Calculations on orthorhombic AlCu3 [Immm, orthorhombic] (using the Au3Al cell parameters) with PBEsol yield a D(E) averaged from about 0.2 eV below to about 0.2 eV above E_F of 0.353 states/eV per atom and an average Fermi velocity of 8.448 10⁵ m/s.
Calculations on orthorhombic AgPSe [Pnma, orthorhombic] with HSE06 yield a calculated energy gap of 0.00 eV.
Calculations on diffusion of Hf-site Sr via Hf vacancies in HfO2 (polar orthorhombic, net charge -6) with r2SCAN (remark: this method missed its lab check) yield a [0 0 1] migration barrier of 2.81 eV.
With r2SCAN+rVV10, we obtain for C16H12BrFO2S [P-1] a main component V_zz of the EFG tensor at S of -19.7 ×10²¹ V/m², a (V_xx − V_yy)/V_zz at the S site of 0.16, a S quadrupolar coupling magnitude of 33.0 MHz, a position of the highest-frequency peak in the sulfur NQR spectrum of 16.6 MHz, a main component V_zz of the EFG tensor at Br of 72.6 ×10²¹ V/m² and a (V_xx − V_yy)/V_zz at the Br site of 0.08.